Calculated properties

LDA gives Be1 Mg15 O16 (F-43m) a cell volume V of 1156 Å³ and a number of formula units Z of 4. MS-B86bl predicts that Ga1 Ni2 Ta1 (Fm-3m) has a volume of the unit cell (16 atoms) of 207.5 Å³ and a volume per atom of 12.97 Å³. PBEsol+D3(BJ) predicts that ordered Cs3Au2Br0.5Cl0.5 (I4/mmm) has a unit cell volume (24 atoms) of 800.5 Å³. PBEsol gives Cs5AuAsP (R3m) a conventional cell volume (hexagonal axes) of 896.6 Å³, a number of formula units Z of 3 and a volume per atom of 37.36 Å³. PBE predicts that ordered Cd0.625Hg0.375Te (Cm) has a unit-cell volume of 1168 Å³ and a number of atoms in the cell of 32. PBE gives Zn2MgWO6 (I4/m) a unit-cell volume of 225.2 Å³, a number of atoms in the cell of 20 and a volume per atom of 11.26 Å³. r²SCAN+rVV10 predicts that Ba1 F6 O2 Y2 (C2/m) has a volume of the unit cell (Z = 2) of 324.1 Å³. r²SCAN+rVV10 gives Sr2CaWO6 (P21/c) a conventional cell volume (20 atoms) of 274.4 Å³.